crystal & symmetry & method & energy above hull (E_hull) [meV/atom] & E_coh [eV per atom] & N(EF) [per eV per atom] & bare Sommerfeld coefficient [mJ/(mol K²)] & mass per unit volume [g cm⁻³] & ΔHf (incl. SOC) [eV per atom] \\
\hline
As2TeI & R-3m & r2SCAN+rVV10 & 61 & 2.55 & 0.02 & 0.20 & 5.64 & -0.028 \\